Calculated properties

Crystal; Space group; Method; Result
EuSn3; P4/mmm; r²SCAN; "cell volume 106.8 Å³; number of formula units Z 1; volume per atom 26.71 Å³"
SrZn2; P6/mmm; r²SCAN; "cell volume 75.24 Å³; number of formula units Z 1"
Zr2O; Pnnm; PBEsol; "unit cell volume 92.60 Å³; number of atoms in the cell 6; volume per atom 15.43 Å³"
Ce2CuLiO2Te2; P-4m2; r²SCAN; "volume of the unit cell 163.4 Å³; number of formula units Z 1"
ZnWO4; P1; HSE06; "volume of the conventional unit cell 284.1 Å³; number of formula units Z 4"
GeO6SnZn2; R3; rigid-ion Morse (force field); "unit cell volume (hexagonal axes) 306.4 Å³; number of formula units Z 3"
MoSSe3Ti; P3m1; vdW-DF3-opt2; "conventional cell volume 122.1 Å³; number of formula units Z 1"
Pt6AlIn; Fm-3m; SCAN+rVV10; "unit cell volume 475.6 Å³; number of formula units Z 4"
NaAuC2; P4/mmm; HSE06; "cell volume 74.97 Å³; number of formula units Z 1; volume per atom 18.74 Å³"
Na2S4SiSr; P-42c; PET-MAD-S 1.6 (machine-learned potential); unit cell volume (16 atoms) 409.9 Å³
GdLiS2; R-3m; HSE06; volume of the conventional unit cell (hexagonal axes, 12 atoms) 249.6 Å³
CaLa2Cd3; P4/mmm; SevenNet-0 (machine-learned potential); volume of the unit cell (6 atoms) 180.3 Å³
Ca5GaZn2; I4/mcm; r²SCAN; unit-cell volume (32 atoms) 930.9 Å³
Al2Ti; P2/m; MACE-MPA-0 (machine-learned potential); cell volume (6 atoms) 94.55 Å³
O8P2PbSn; P21/c; r²SCAN+rVV10; "volume of the unit cell 622.6 Å³; number of atoms in the cell 48"
21R-SiC; R3m; GFN1-xTB (tight binding); "volume of the conventional unit cell (hexagonal axes) 474.0 Å³; number of formula units Z 21"
AuGeRhSe4; Imma; r²SCAN; "unit cell volume 607.4 Å³; number of formula units Z 4; volume per atom 21.69 Å³"
ClGd2O4Sb; I4/mmm; r²SCAN+rVV10; unit cell volume (Z = 4) 521.9 Å³
As4BeGeSiZn; I-4; r²SCAN; unit-cell volume (Z = 2) 330.7 Å³
NaLiNb2Te4; P-3m1; mBEEF; "volume of the unit cell (8 atoms) 187.9 Å³; volume per atom 23.49 Å³"
Bi2CrFeO6; R3; r²SCAN+U; "volume of the unit cell (hexagonal axes, Z = 3) 367.8 Å³; volume per atom 12.26 Å³"
C3Re2U2; C2/m; r²SCAN; unit cell volume (Z = 2) 195.0 Å³
CeHSe; P63/mmc; r²SCAN; "unit-cell volume 113.6 Å³; number of atoms in the cell 6; volume per atom 18.94 Å³"
Cs2O4S; Pnma; PBE+D3; "volume of the unit cell 574.3 Å³; number of formula units Z 4"
InLiO2; P41212; LDA; unit cell volume (Z = 4) 208.0 Å³
spinel Co2O4Zn; -; r²SCAN; "unit cell volume 524.7 Å³; number of formula units Z 8; volume per atom 9.370 Å³"
LiO9P3Zn; P212121; r²SCAN; volume of the conventional unit cell (Z = 4) 614.9 Å³
ZrSnO4; Pmm2; r²SCAN; "cell volume V 301.3 Å³; number of formula units Z 4"
O7SbSm3; Cmcm; r²SCAN; "unit-cell volume 609.0 Å³; number of formula units Z 4"
ZrNb7N8; Cmmm; WC; conventional cell volume (Z = 2) 346.5 Å³
AlMgY; P63/mmc; PBEsol; "cell volume V 137.4 Å³; number of atoms in the cell 6"
HgTe; C2; PET-OMAD-S+D3(BJ) (machine-learned potential); cell volume V (12 atoms) 332.2 Å³